Task: estimate the r2SCAN+rVV10 and r2SCAN result for S1 Se1 Si1 (space group Ima2).
Answer: Froehlich coupling parameter of the electron polaron 0.752, binding energy of the electron polaron 46 meV, hole Fröhlich parameter αh 0.860 and polaron binding energy for holes 52 meV

Task: estimate the r2SCAN+rVV10 result for Br4 Cs2 F2 Ti1 (space group C2/m).
Answer: electron effective mass along b 1.8 m_e and electron effective mass at 2° from the a axis 25 m_e